ScAu4 [I4/m] by DFT (r2SCAN) => volume of the conventional unit cell 177.1 Å³, number of formula units Z 2
CoPd [P-6m2] by MEAM (force field) => conventional cell volume (Z = 1) 26.32 Å³
Hf3C2P [P-3m1, #164] by r²SCAN-L => volume of the conventional unit cell (Z = 1) 85.09 Å³
YAu3Si2 [P6/mmm, #191] by PET-OMat-S (machine-learned potential) => unit cell volume (6 atoms) 115.6 Å³, volume per atom 19.27 Å³
Pt2B [P63/mmc, #194] by optB88-vdW => volume of the unit cell (Z = 2) 78.66 Å³
RbO [Immm] by DFT-PBEsol => cell volume 173.5 Å³, number of atoms in the cell 8
Ni4Au [Immm] by MACE-MPA-0 (machine-learned potential) => unit cell volume (Z = 2) 123.9 Å³
Ga4Si2SeS [I-4, #82] by DFT (r2SCAN) => volume of the unit cell 356.5 Å³, number of formula units Z 2
CuSn3O4 [I4mm, #107] by DFT (LDA) => unit cell volume (16 atoms) 260.3 Å³
CaZrPt4 [F-43m, #216] by DFT-PBEsol => unit cell volume 423.7 Å³, number of formula units Z 4, volume per atom 17.65 Å³
MoGeBi [Cccm, #66] by r²SCAN+rVV10 => unit cell volume (Z = 48) 3132 Å³
Ca2PdC3 [P-3m1] by DFT (r2SCAN) => unit cell volume (12 atoms) 226.3 Å³
NaVSi2O6 [C2/c, #15] by r²SCAN0 => cell volume V (40 atoms) 420.8 Å³
YbLu2Te4 [C2/m, #12] by r²SCAN+rVV10 => unit-cell volume 451.8 Å³, number of atoms in the cell 14
TaVCo4 [F-43m, #216] by DFT-PBEsol => volume of the conventional unit cell 278.4 Å³, number of atoms in the cell 24
Co6Pt18BP3 [Pmmm, #47] by DFT (r2SCAN) => unit cell volume 402.6 Å³, number of atoms in the cell 28
CdZnS2 [P3m1, #156] by SevenNet-0 (machine-learned potential) => unit cell volume 370.2 Å³, number of formula units Z 4
BaSrZn2SiSn [P3m1, #156] by DFT (LDA) => unit cell volume 154.7 Å³, number of formula units Z 1
Co3Cr2F15 [C2/c, #15] by r²SCAN+U => unit-cell volume 945.6 Å³, number of atoms in the cell 80
Hf3SnSe8 [C2/m, #12] by vdW-DF-cx => unit-cell volume 601.7 Å³, number of formula units Z 2
CdMg2S2Se [R3m, #160] by OFR2 => unit cell volume (hexagonal axes, 18 atoms) 434.8 Å³, volume per atom 24.16 Å³
Ir3InAl2 [P4/mmm, #123] by DFT-PBEsol => cell volume (Z = 1) 86.69 Å³
BaGdCo2O5 [P4/mmm, #123] by DFT (r2SCAN) => conventional cell volume 114.0 Å³, number of formula units Z 1
Cs6InAs3 [P21/m, #11] by r²SCAN+rVV10 => conventional cell volume 780.8 Å³, number of formula units Z 2